{"formula": "CsTl2F7", "sg": "#139", "xc": "r2SCAN", "volume of the conventional unit cell (20 atoms) [Å³]": 315.6}
{"formula": "Hf2ZrTiN4", "sg": "#166", "xc": "PBEsol", "volume of the conventional unit cell (hexagonal axes) [Å³]": 264.2, "number of formula units Z": 3}
{"formula": "Mg2Cd4ZnHgTe8", "sg": "Imm2", "xc": "PBE", "volume of the conventional unit cell (32 atoms) [Å³]": 1119}
{"formula": "LaGdCuO4", "sg": "#107", "xc": "SevenNet-l3i5 (machine-learned potential)", "volume of the conventional unit cell (14 atoms) [Å³]": 193.3}
{"formula": "BaCaF4", "sg": "R-3m", "xc": "PET-MAD-S 1.6+D3(BJ) (machine-learned potential)", "volume of the conventional unit cell (hexagonal axes, 18 atoms) [Å³]": 295.8}
{"formula": "YPtSn", "sg": "#216", "xc": "r2SCAN", "volume of the conventional unit cell (12 atoms) [Å³]": 289.9}
{"formula": "VGa", "sg": "#63", "xc": "r2SCAN", "volume of the conventional unit cell [Å³]": 111.6, "number of atoms in the cell": 8, "volume per atom [Å³]": 13.94}
{"formula": "Fr2MnFe(CN)6", "sg": "#225", "xc": "r2SCAN", "volume of the conventional unit cell (Z = 4) [Å³]": 1161}
{"formula": "BeAl2P2", "sg": "P63/mmc", "xc": "MACE-MPA-0 (machine-learned potential)", "volume of the conventional unit cell [Å³]": 172.1, "number of atoms in the cell": 10}
{"formula": "RhMo7(P2O7)8", "sg": "#2", "xc": "r2SCAN+U", "volume of the conventional unit cell (80 atoms) [Å³]": 1026, "volume per atom [Å³]": 12.83}
{"formula": "La2YScO6", "sg": "#187", "xc": "r2SCAN+D3(BJ)-ATM", "volume of the conventional unit cell [Å³]": 195.7, "number of formula units Z": 1}
{"formula": "GeS2", "sg": "Cmc21", "xc": "r2SCAN+rVV10", "volume of the conventional unit cell [Å³]": 238.1, "number of atoms in the cell": 12}
{"formula": "Pd3Cu3Au2", "sg": "#65", "xc": "EAM (force field)", "volume of the conventional unit cell [Å³]": 229.0, "number of atoms in the cell": 16, "volume per atom [Å³]": 14.31}
{"formula": "Ta2MoFe", "sg": "#225", "xc": "LDA", "volume of the conventional unit cell [Å³]": 234.9, "number of formula units Z": 4}
{"formula": "powellite (CaMoO4)", "xc": "B3LYP", "volume of the conventional unit cell [Å³]": 323.8, "number of atoms in the cell": 24, "volume per atom [Å³]": 13.49}
{"formula": "SrCaAg3In", "sg": "#8", "xc": "GAM", "volume of the conventional unit cell (12 atoms) [Å³]": 340.0, "volume per atom [Å³]": 28.33}
{"formula": "PdZrSb2", "sg": "P4/nmm", "xc": "PBEsol", "volume of the conventional unit cell [Å³]": 164.8, "number of atoms in the cell": 8}
{"formula": "In2HfF6", "sg": "#164", "xc": "HSE06+D3", "volume of the conventional unit cell [Å³]": 189.7, "number of atoms in the cell": 9}
{"formula": "Mg2Zn3O5", "sg": "I-4m2", "xc": "MACE-MPA-0+D3(BJ) (machine-learned potential)", "volume of the conventional unit cell [Å³]": 240.6, "number of formula units Z": 2}
{"formula": "NaScS2", "sg": "#166", "xc": "r2SCAN", "volume of the conventional unit cell (hexagonal axes) [Å³]": 241.1, "number of atoms in the cell": 12}
{"formula": "SrBiSbO6", "sg": "P312", "xc": "PET-OMat-S (machine-learned potential)", "volume of the conventional unit cell (9 atoms) [Å³]": 143.2}
{"formula": "ordered Ge0.0625Si0.9375", "sg": "#1", "xc": "r2SCAN", "volume of the conventional unit cell [Å³]": 649.9, "number of atoms in the cell": 32}
{"formula": "La4Zn4Si3Ge", "sg": "#44", "xc": "PET-OMAD-S (machine-learned potential)", "volume of the conventional unit cell [Å³]": 523.1, "number of formula units Z": 2}
{"formula": "zinc-blende BeS", "sg": "F-43m", "xc": "GAM", "volume of the conventional unit cell [Å³]": 118.9, "number of formula units Z": 4, "volume per atom [Å³]": 14.87}
{"formula": "Pb3HfF10", "sg": "#47", "xc": "LDA", "volume of the conventional unit cell (Z = 1) [Å³]": 185.0, "volume per atom [Å³]": 13.21}
{"formula": "Zn2PtO4", "sg": "Imma", "xc": "r2SCAN", "volume of the conventional unit cell [Å³]": 313.3, "number of atoms in the cell": 28}
{"formula": "Nb", "sg": "#66", "xc": "GFN1-xTB (tight binding)", "volume of the conventional unit cell [Å³]": 237.2, "number of atoms in the cell": 12}
{"formula": "ZnCdAl4O8", "sg": "F-43m", "xc": "PBEsol", "volume of the conventional unit cell [Å³]": 564.4, "number of formula units Z": 4, "volume per atom [Å³]": 10.08}
{"formula": "Cu2In2SO3", "sg": "#8", "xc": "r2SCAN", "remark": "doubtful: the cells may differ in a second way, such as a distortion that only some of them made, so their differences needn't come from the stated change", "volume of the conventional unit cell [Å³]": 234.8, "number of atoms in the cell": 16}
{"formula": "MnCo2Al3", "sg": "#123", "xc": "PBEsol", "volume of the conventional unit cell [Å³]": 69.90, "number of atoms in the cell": 6}
{"formula": "Zr3Al3C5", "sg": "#194", "xc": "r2SCAN", "volume of the conventional unit cell (22 atoms) [Å³]": 268.4}
{"formula": "RhZr7Ge8O32", "sg": "#82", "xc": "r2SCAN", "volume of the conventional unit cell (96 atoms) [Å³]": 1003}